Simulation summary

formula  symmetry  functional  mean energy of a set of vacancies [eV]
AlRuFe2ZrSc  No. 36  DFT (r2SCAN)  2.73
Ni2ScLaSi2  No. 164  DFT (r2SCAN)  2.07